{"formula": "AsITa", "sg": "P3m1, trigonal", "xc": "PBE+D3(BJ)", "volume of the conventional unit cell [Å³]": 70.15, "number of formula units Z": 1, "volume per atom [Å³]": 23.38}
{"formula": "CHf2N2Ti", "sg": "Imm2, orthorhombic", "xc": "DFT-PBEsol", "volume of the conventional unit cell (12 atoms) [Å³]": 132.1, "volume per atom [Å³]": 11.01}